First-principles data

Task: estimate the r²SCAN result for AgZnIn2 intermetallic in Amm2.
Answer: unscreened plasma energy of free electrons 8.21 eV, least unscreened plasma energy over polarisations 7.47 eV, lowest plasmon 10.39 eV, plasmonic quality −ε1/ε2 at 633 nm 1.6, sunlight absorbed by an opaque piece 16 % and daylight through a 10 nm film 15 %